AlGa5N3Sb3 (space group Cm), (010) facet, 16.7 Å thick layer; r2SCAN+D3(BJ)+SOC; surface electron affinity (EA): 4.02 eV